[r²SCAN] Er11In6Ge4 (space group I4/mmm, #139): conventional cell volume (Z = 4) = 2073 Å³, volume per atom = 24.68 Å³